First-principles data

tetragonal NbV₄Cr₅ (space group P4/mmm, #123) / r²SCAN / ⟨q_Bader⟩(Nb): 0.25 e / ⟨q_Bader⟩(V): 0.45 e / ⟨q_Bader⟩(Cr): -0.41 e
tetragonal K₂NaPO₄ (space group I4̄, #82) / r²SCAN / ⟨q_Bader⟩(K): 0.86 e / ⟨q_Bader⟩(Na): 0.88 e / ⟨q_Bader⟩(P): 3.84 e / ⟨q_Bader⟩(O): -1.61 e
cubic RbAg₃ZrS₄ (space group P4̄3m, #215) / r²SCAN+rVV10 / ⟨q_Bader⟩(Rb): 0.84 e / ⟨q_Bader⟩(Ag): 0.36 e / ⟨q_Bader⟩(Zr): 1.99 e / ⟨q_Bader⟩(S): -0.97 e
monoclinic SrNiTiS₃ (space group P2₁/m, #11) / r²SCAN / ⟨q_Bader⟩(Sr): 1.51 e / ⟨q_Bader⟩(Ni): 0.29 e / ⟨q_Bader⟩(Ti): 1.74 e / ⟨q_Bader⟩(S): -1.18 e